Simulation summary

InPb₅Te₄ in I4/mmm, #139 by DFT (PBEsol) → total magnetic moment per formula unit 0.00 μB